1L-MoS2 supported on silver(110) by r²SCAN+rVV10 => unrelaxed work of separation W_sep 0.791 J m⁻², monolayer–substrate separation 2.469 Å, contact work function 4.139 eV